Task: estimate the r2SCAN meta-GGA result for As₂CsPZn₄ (#123).
Answer: formation energy -0.41 eV per atom

Task: estimate the mBEEF result for InBiS2 (C2/c) (remark: doubtful: it includes the strain energy of another functional's geometry).
Answer: formation energy -0.40 eV per atom

Q: What does r2SCAN+rVV10 give for ordered NdMg₀.₅Zn₀.₅AsO (#115)?
A: The formation energy is -2.12 eV per atom.

Task: estimate the r2SCAN+rVV10 result for AuCs₃Se₂ (#167).
Answer: formation energy -1.12 eV per atom

Task: estimate the r2SCAN meta-GGA result for ScMo3 (Immm).
Answer: formation energy 0.10 eV per atom

Q: What does r2SCAN+rVV10 give for C₁₂H₁₅Cl₂CoN₄O (#2)?
A: The formation energy is -0.24 eV per atom.

Task: estimate the r2SCAN meta-GGA result for ScTe₄Y (#12).
Answer: formation energy -1.25 eV per atom

Q: What does DFT (PBEsol) give for F₆HgInMo (#149)?
A: The formation energy is -1.94 eV per atom.

Task: estimate the SCAN+rVV10 result for HfMnPt₂ (#123).
Answer: formation energy -1.06 eV per atom

Q: What does r2SCAN+rVV10 give for AlBr₆K₃ (#36)?
A: The formation energy is -1.66 eV per atom.

Task: estimate the DFT-LDA result for Al₃Cu₂ (#164) (remark: doubtful: it includes the strain energy of another functional's geometry).
Answer: formation energy -0.20 eV per atom

Task: estimate the r2SCAN+rVV10 result for Pb₅S₅SnTe (#156).
Answer: formation energy -0.58 eV per atom

Task: estimate the r2SCAN meta-GGA result for BaCu₂Li₂P₂ (#166).
Answer: formation energy -0.76 eV per atom

Q: What does r2SCAN+rVV10 give for Te₅Ti₄ (#11)?
A: The formation energy is -0.85 eV per atom.

Q: What does rVV10 give for Cl₆MgNi₂ (#12)?
A: The formation energy is -1.26 eV per atom.

Q: What does r2SCAN+D3(BJ) give for ordered KInSi₁.₅Ge₀.₅O₆ (#1) (remark: doubtful: it includes the strain energy of another functional's geometry)?
A: The formation energy is -2.49 eV per atom.

Task: estimate the r2SCAN+rVV10 result for La₂Te₄V (#62).
Answer: formation energy -1.46 eV per atom

Q: What does r2SCAN+rVV10 give for VSeI (I-4m2)?
A: The formation energy is -0.86 eV per atom.

Q: What does r2SCAN+rVV10 give for CoSiTe₄ (#12)?
A: The formation energy is -0.05 eV per atom.

Q: What does r2SCAN meta-GGA give for CoFe₆ (#166)?
A: The formation energy is -0.07 eV per atom.

Q: What does r2SCAN+rVV10 give for Ba₃BiIn (#12)?
A: The formation energy is -0.74 eV per atom.

Q: What does r2SCAN meta-GGA give for O₁₄P₅Tb (#14)?
A: The formation energy is -2.54 eV per atom.

Q: What does r2SCAN meta-GGA give for a random alloy of Sc₀.₂₅Ti₀.₇₅Au₄ (#87)?
A: The formation energy is -0.38 eV per atom.

Task: estimate the r2SCAN meta-GGA result for Ga₂Sr₅ (#15).
Answer: formation energy -0.28 eV per atom